MoPd5Cu4 in P4/mmm, tetragonal / r2SCAN / energy above hull (E_hull) 17 meV per atom / atomisation energy per atom 4.26 eV/atom / DOS(E_F) 0.53 per eV per atom / Sommerfeld constant without mass enhancement 12.5 mJ/(mol K²) / ρ_calc 10.78 g/cm3
La2Ni4PdP3 in P-4m2, tetragonal / r2SCAN / energy above hull (E_hull) 101 meV per atom / atomisation energy per atom 4.98 eV/atom / DOS(E_F) 0.65 per eV per atom / Sommerfeld constant without mass enhancement 15.2 mJ/(mol K²) / ρ_calc 7.50 g/cm3
ordered Ta0.5Nb0.5Co2Al in P4/mmm, tetragonal / PBEsol+DMFT / electronic specific-heat coefficient γ 22.444 mJ/(mol K²)
TaNbCN in P21/m / PBEsol+DMFT / electronic specific-heat coefficient γ 2.380 mJ/(mol K²)